First-principles data

When Pb₂Cd₃HgSe₂Te₄ (Cm) is calculated with PBEsol, the volume of the unit cell is 768.6 Å³ and the number of formula units Z is 2.

When NaAgTaSbO6 (R3) is calculated with SevenNet-0 (machine-learned potential), the volume of the unit cell (hexagonal axes, 30 atoms) is 367.6 Å³ and the volume per atom is 12.25 Å³.

We ran r2SCAN on Ba₂PdGaAl₆ (R3̄m) and found that its volume of the conventional unit cell (hexagonal axes) is 711.6 Å³, its number of formula units Z is 3 and its volume per atom is 23.72 Å³.

We ran r2SCAN on Ti₃InB (Pm3̄m) and found that its cell volume is 80.65 Å³ and its number of formula units Z is 1.

We ran PET-OMAD-S+D3(BJ) (machine-learned potential) on alpha-rhodium sesquioxide and found that its volume of the conventional unit cell (hexagonal axes, 30 atoms) is 307.9 Å³ and its volume per atom is 10.26 Å³.

We ran PBE on TiWRu₃Ni₃ (Pmm2) and found that its unit cell volume (Z = 1) is 105.2 Å³ and its volume per atom is 13.15 Å³.

When TiWCu₄ (F4̄3m) is calculated with EAM (force field), the unit cell volume (Z = 4) is 317.5 Å³.

When MgAl2O4 spinel (Fd-3m) is calculated with LDA, the unit-cell volume is 519.5 Å³, the number of atoms in the cell is 56 and the volume per atom is 9.277 Å³.

We ran r2SCAN on Ba₂Sn₃PbTe₆ (Cm) and found that its cell volume (Z = 2) is 880.4 Å³ and its volume per atom is 36.68 Å³.

We ran r2SCAN on TiNb4MoGa2 (P-4m2) and found that its volume of the unit cell is 133.2 Å³, its number of formula units Z is 1 and its volume per atom is 16.65 Å³.

When LiPuRuRh (F4̄3m) is calculated with r2SCAN, the volume of the conventional unit cell is 251.0 Å³, the number of atoms in the cell is 16 and the volume per atom is 15.69 Å³.

When SrBi2TiO6 (R3) is calculated with r2SCAN, the cell volume (hexagonal axes) is 447.3 Å³ and the number of formula units Z is 3.